DFT results

BaFeSiO$_{4}$ [Pnma] | PBE+U | unit cell volume 422.5 Å³ | number of atoms in the cell 28
cubic perovskite BaMoO3 [Pm-3m] | PBE+U | unit cell volume 67.83 Å³ | number of atoms in the cell 5
BeNa$_{2}$I$_{3}$Br [Cm] | DFT-r2SCAN | conventional cell volume (14 atoms) 496.9 Å³
Ag$_{2}$MgAl$_{2}$Se$_{5}$ [P2$_{1}$] | r²SCAN+rVV10 | cell volume V 992.0 Å³ | number of atoms in the cell 40 | volume per atom 24.80 Å³